Computed values

Q: What does DFT (r2SCAN) give for Ca2YGa8 in Immm, #71?
A: The bare conduction-electron plasma energy Ep is 4.35 eV, the minimum unscreened ħω_p over polarizations is 2.06 eV, the lowest-energy plasmon is 13.47 eV, the solar energy absorption of an opaque layer is 43 %, the daylight transmittance of a 10 nm film is 20 % and the hyperbolic bandwidth is 0.23 eV.